Computed values

Q: What does PBEsol give for trigonal Pt<sub>9</sub>Al<sub>2</sub>Ga (P-3m1, trigonal)?
A: The frequency of the lowest Γ-point optical mode (negative values denote imaginary frequencies) is 43.76 cm^-1.

Task: estimate the AM05 result for cubic CuSi<sub>2</sub> (Fm-3m, cubic).
Answer: frequency of the lowest Γ-point optical mode (negative values denote imaginary frequencies) 242.7 cm^-1

Q: What does r²SCAN give for tetragonal LaAu<sub>2</sub>Zn<sub>2</sub> (I4/mmm, tetragonal) (ε_[001] = +1.5%, uniaxial)?
A: The frequency of the lowest Γ-point optical mode (negative values denote imaginary frequencies) is 53.30 cm^-1.

Task: estimate the PBEsol result for Cs2AlH5 (P4/mmm).
Answer: frequency of the lowest Γ-point optical mode (negative values denote imaginary frequencies) 54.50 cm^-1, mean high-frequency relative permittivity 3.426, mean long-wavelength refractive index 1.851 and optical birefringence (extraordinary minus ordinary) 0.143